{"compound": "I4/mmm SrO2(001)/F-43m BN(100) junction, lattice match 2", "method": "r2SCAN+rVV10", "work of separation (WoS) [J m-2]": 3.34, "minimum distance across the interface d_min [Å]": 1.28, "interface dipole Δ [eV]": -0.0722}
{"compound": "O4Pd2Y", "space_group": "I4_1/a, tetragonal", "method": "DFT (r2SCAN)", "bulk modulus B0 [GPa]": 175}
{"compound": "C7H10AgN3O3", "space_group": "P-1", "method": "r2SCAN+rVV10", "Bader partial charge averaged over Ag sites [e]": 0.59, "Bader partial charge averaged over C sites [e]": 0.19, "Bader partial charge averaged over O sites [e]": -0.59, "Bader partial charge averaged over N sites [e]": -0.51, "Bader partial charge averaged over H sites [e]": 0.14}
{"compound": "Cs2O6PdPt3", "space_group": "R-3m, rhombohedral", "method": "DFT (r2SCAN)", "electron density-of-states effective mass [m_e]": 10, "conduction band effective density of states Nc at room temperature [cm⁻³]": 8.5e+20, "E_CB2 − E_CB1 [eV]": 0.00, "mh [m_e]": 2.1, "density of states effective mass of holes [m_e]": 4.8, "hole effective density of states (Nv) at room temperature [cm⁻³]": 2.7e+20}
{"compound": "CrIrBr6", "space_group": "C2", "system": "193Ir Mössbauer spectrum", "method": "r2SCAN+rVV10", "Ir isomer shift relative to Ir metal [mm/s]": -1.87}
{"compound": "interface of InAlAs (6.25% In) with AlAsSb (87.5% Sb) (substrate: InP(001))", "method": "HSE06 + SOC", "CBO (AlAs0.125Sb0.875 − In0.0625Al0.9375As) [eV]": 0.256, "VBO (In0.0625Al0.9375As − AlAs0.125Sb0.875) [eV]": -0.739, "computed band gap of In0.0625Al0.9375As [eV]": 1.66, "computed band gap of AlAs0.125Sb0.875 [eV]": 1.18}
{"compound": "CoPd3", "space_group": "P4/mmm, tetragonal", "method": "DFT (r2SCAN)", "ε2 at 3 eV excluding the intraband (Drude) term": 11, "ε2 at 5 eV excluding the intraband (Drude) term": 5.0}
{"compound": "alpha-Mg3Bi2", "space_group": "P-3m1", "system": "Li on Mg's site, site 1a at 0 0 0", "method": "hybrid DFT (HSE06)", "(0/1-) charge transition level above the VBM [eV]": 0.00, "(0/1-) charge transition level below the CBM [eV]": 0.24}
{"compound": "altaite (lead(II) telluride)", "system": "H interstitial (H_i)", "method": "r2SCAN+rVV10 with HSE06 band edges", "(1+/1-) charge transition level above the VBM [eV]": 0.75, "(1+/1-) charge transition level below the CBM [eV]": 0.40}
{"compound": "FePt4PdSb", "space_group": "P4/mmm", "method": "N12", "remark": "doubtful: it includes the strain energy of another functional's geometry", "formation energy [eV per atom]": -0.22}
{"compound": "NbSn4Ti", "space_group": "I4/mcm, tetragonal", "method": "DFT (r2SCAN)", "resistivity–mean free path product along the worst axis [×10⁻¹⁶ Ω m²]": 23.1}
{"compound": "BiPt3Sn2", "space_group": "Cmcm, orthorhombic", "method": "DFT (r2SCAN)", "number of electrons in occupied 6s states per Bi atom": 1.8, "centroid of the occupied Bi 6s PDOS (EF = 0) [eV]": -11.27, "number of electrons in occupied 6p states per Bi atom": 3.0, "centroid of the occupied Bi 6p PDOS (EF = 0) [eV]": -3.89}
{"compound": "NbS6SnZr", "space_group": "P-31c, trigonal", "method": "rev-vdW-DF2", "formation energy [eV per atom]": -1.07}
{"compound": "MgMn6O20Sr8", "space_group": "P1, triclinic", "method": "r2SCAN+U", "energy above the ground-state hull [meV atom⁻¹]": 87, "mass density [g/cm^3]": 5.00}
{"compound": "Cl5SbTl2", "space_group": "C2, monoclinic", "method": "r2SCAN + SOC", "spin-orbit-induced spin splitting in the valence band [meV]": 18, "spin splitting of the conduction band [meV]": 13}
{"compound": "Ga4NbTi5", "space_group": "P4/mmm, tetragonal", "method": "DFT (r2SCAN)", "number of electrons in occupied 3d states per Ti atom": 2.9, "centroid of the occupied Ti 3d PDOS (EF = 0) [eV]": -1.45, "number of electrons in occupied 4d states per Nb atom": 4.4, "centroid of the occupied Nb 4d PDOS (EF = 0) [eV]": -1.37, "number of electrons in occupied 4s states per Ga atom": 1.1, "centroid of the occupied Ga 4s PDOS (EF = 0) [eV]": -6.96}
{"compound": "Li3BS3 (lithium orthothioborate)", "space_group": "Pnma, orthorhombic", "method": "DFT (r2SCAN)", "shear elastic modulus [GPa]": 13, "modulus of elasticity in tension [GPa]": 34}
{"compound": "CoCuF4", "space_group": "Cmmm, orthorhombic", "method": "r2SCAN+U", "remark": "has imaginary modes", "lowest phonon frequency ω_min (imaginary shown as negative) [cm⁻¹]": -163, "frequency of the highest phonon mode [cm⁻¹]": 571, "highest zone-centre LO frequency [cm⁻¹]": 568}
{"compound": "YMnFeGe2", "space_group": "I-4m2", "method": "hybrid DFT (HSE06)", "atomic volume [Å^3/atom]": 18.1}
{"compound": "Ta2CrMn3", "space_group": "R-3m", "method": "DFT (r2SCAN)", "C11 [GPa]": 343, "C12 [GPa]": 66.6, "C13 [GPa]": 81.3, "C33 [GPa]": 317, "C44 [GPa]": 105, "C14 [GPa]": 6.2}
{"compound": "O2RbSc", "space_group": "P6_3/mmc, hexagonal", "method": "DFT (r2SCAN)", "F_vib(50 K) [meV atom⁻¹]": 53, "F_vib(100 K) [meV atom⁻¹]": 51, "F_vib(200 K) [meV atom⁻¹]": 40, "F_vib(298 K) [meV atom⁻¹]": 20, "F_vib(600 K) [meV atom⁻¹]": -79, "F_vib(1000 K) [meV atom⁻¹]": -267}
{"compound": "Pm-3m BaZrO3(100)/Fm-3m GeTe(100) junction", "method": "r2SCAN+rVV10", "work of separation (WoS) [J m-2]": 0.599, "minimum distance across the interface d_min [Å]": 3.17, "interface dipole Δ [eV]": 0.399}
{"compound": "LaScP", "space_group": "P4/nmm", "method": "DFT (r2SCAN)", "La-site Vzz [×10²¹ V/m²]": -0.26, "electric field gradient asymmetry η at the lanthanum nucleus": 0.00, "La quadrupolar coupling constant CQ (absolute value) [MHz]": 1.29, "highest nuclear quadrupole resonance frequency of lanthanum [MHz]": 0.277, "Sc-site Vzz [×10²¹ V/m²]": -1.41, "electric field gradient asymmetry η at the scandium nucleus": 0.00}
{"compound": "pyrite-type palladium difluoride", "method": "DFT (r2SCAN)", "average atomic basin volume of palladium from Bader analysis [Å³]": 14.4, "average atomic basin volume of fluorine from Bader analysis [Å³]": 11.7}